* C13H14Cl2N2Zn (P21/m): r²SCAN+rVV10 volume of the conventional unit cell 660.5 Å³, number of formula units Z 2
* orthorhombic potassium cyanide (Pmmn, #59): optB86b-vdW volume of the conventional unit cell (Z = 2) 132.7 Å³, volume per atom 22.11 Å³
* Zr4CN (F222, #22): r²SCAN volume of the conventional unit cell 406.7 Å³, number of formula units Z 4, volume per atom 16.95 Å³
* VPt (Pm-3m): r²SCAN+rVV10 volume of the conventional unit cell (2 atoms) 30.01 Å³